{"formula": "Na4ThNp3S8", "sg": "R-3m", "xc": "r²SCAN", "unit cell volume (hexagonal axes, Z = 3) [Å³]": 1152}
{"formula": "SnPbC₃Si₃", "sg": "Pm", "xc": "LDA", "volume of the conventional unit cell (8 atoms) [Å³]": 120.9}
{"formula": "Rb₄La₃PuO₈", "sg": "R3̄m", "xc": "r²SCAN+U", "unit-cell volume (hexagonal axes) [Å³]": 934.6, "number of formula units Z": 3}
{"formula": "Hg₂Cd₂Se₃Te", "sg": "P4̄m2", "xc": "PET-OMat-S (machine-learned potential)", "unit-cell volume (8 atoms) [Å³]": 254.6}
{"formula": "Y₄GaSbTe₂", "sg": "P2/m", "xc": "r²SCAN+rVV10", "unit cell volume (Z = 1) [Å³]": 228.5}
{"formula": "MgCu2ZnO4", "sg": "Pmmm", "xc": "PBE", "unit cell volume [Å³]": 77.79, "number of formula units Z": 1}
{"formula": "Ba2SrMg2As4", "sg": "C2/m", "xc": "GAM", "cell volume V [Å³]": 541.6, "number of formula units Z": 2}
{"formula": "metallic silver", "sg": "Fm3̄m", "xc": "PBEsol", "remark": "doubtful", "cell volume V [Å³]": 66.57, "number of atoms in the cell": 4}
{"formula": "PdS₆F₂", "sg": "C2/m", "xc": "rVV10", "volume of the unit cell (Z = 2) [Å³]": 358.7}
{"formula": "VO2", "sg": "Fm-3m", "xc": "LDA+U", "cell volume V [Å³]": 103.0, "number of atoms in the cell": 12}
{"formula": "Mn₂TiGa", "sg": "P4/mmm", "xc": "r²SCAN", "volume of the conventional unit cell [Å³]": 54.36, "number of formula units Z": 1, "volume per atom [Å³]": 13.59}
{"formula": "Pb₃SnO₄", "sg": "P4mm", "xc": "LDA", "volume of the conventional unit cell (Z = 1) [Å³]": 150.5}
{"formula": "PdNiAuIn₂", "sg": "P3m1", "xc": "HISS", "cell volume (5 atoms) [Å³]": 89.24}
{"formula": "CaMgCoSnS₄", "sg": "P3m1", "xc": "r²SCAN", "unit cell volume (80 atoms) [Å³]": 1770}
{"formula": "Hf₁₅RuO₃₂", "sg": "P1", "xc": "r²SCAN", "volume of the conventional unit cell [Å³]": 552.0, "number of formula units Z": 1}
{"formula": "Pd₆PtGa", "sg": "P4/mmm", "xc": "r²SCAN", "unit-cell volume [Å³]": 118.4, "number of formula units Z": 1}